First-principles data

We ran GGA-PBEsol on Rh<sub>8</sub>Pd in I4/mmm and found that its unit cell volume is 245.1 Å³ and its number of formula units Z is 2. We ran r²SCAN on La2ScIr4Sb3 in P-4m2 and found that its unit cell volume is 215.3 Å³ and its number of atoms in the cell is 10. When K<sub>4</sub>LiCuAs<sub>2</sub> in C2/m is calculated with r²SCAN, the unit cell volume is 461.4 Å³ and the number of formula units Z is 2. When V<sub>2</sub>Si in Pnma is calculated with r²SCAN, the unit cell volume (12 atoms) is 157.8 Å³. We ran SevenNet-0 (machine-learned potential) on NbRu3 in P63/mmc and found that its unit cell volume (Z = 2) is 119.8 Å³. When Gd2Co2BC3 in P1 is calculated with GGA-PBEsol, the unit cell volume is 97.95 Å³, the number of atoms in the cell is 8 and the volume per atom is 12.24 Å³. When MnCo<sub>2</sub>Ga<sub>3</sub> in P4/mmm is calculated with HSE (remark: doubtful), the unit cell volume is 80.02 Å³ and the number of atoms in the cell is 6. We ran r²SCANh on LiCa3NbN4 in P-1 and found that its unit cell volume is 273.1 Å³ and its number of atoms in the cell is 18.